TlCaSCl, isolated sheet, parallel bilayer, Tl-on-Cl stacking | rev-vdW-DF2 | binding energy of the two layers 0.112 J/m²